Simulation summary

formula; space group; functional; calculated E_gap [eV]
niobium nickel arsenide (NbNi9As2); P4/mmm, tetragonal; r2SCAN; 0.00